Simulation summary

| formula | theory | remark | electron barrier [eV] | hole barrier [eV] |
|---|---|---|---|---|
| hexagonal BN(0001) with a cubic LaPd3(111) overlayer | r²SCAN+rVV10 with HSE06 band edges | this method failed a lab check: a barrier's change between two metals on one substrate | 1.61 | 3.91 |